| Crystal | Space group | lab value | Functional | Result |
|---|---|---|---|---|
| ferroelectric CsH2AsO4 | - | CsH2AsO4 (I-42d): density 3.53 g/cm³ (single crystal) | r²SCAN | density 3.55 g/cm³; energy above competing phases -15 meV/atom; cohesive energy 3.92 eV/atom |
| tetragonal TaW4S | P4/nmm | - | r2SCAN+rVV10 | density 16.20 g/cm³; energy above competing phases 124 meV/atom; cohesive energy 7.75 eV/atom; states at Fermi level 0.44 per eV per atom |
| K4MgMoN4 | Pban | - | GGA-PBEsol | density 3.02 g/cm³ |
| NaIrSe2 | Fd-3m | - | r²SCAN | density 7.73 g/cm³; energy above competing phases 38 meV/atom; cohesive energy 4.03 eV/atom |
| Mn5Se2S3 | R3m | - | r2SCAN+rVV10 | density 3.93 g/cm³; energy above competing phases 19 meV/atom; cohesive energy 4.21 eV/atom |
| hexagonal La2Ni2I | P63/mmc | - | GGA-PBEsol | density 6.97 g/cm³; states at Fermi level 0.87 per eV per atom |
| rhombohedral Rb3Mo2I9 | R3m | - | r2SCAN+rVV10 | density 4.80 g/cm³; energy above competing phases 12 meV/atom; cohesive energy 2.91 eV/atom |
| CaTiF5 | C2/c | - | GGA-PBE | density 2.82 g/cm³; energy above competing phases 9 meV/atom; cohesive energy 5.44 eV/atom |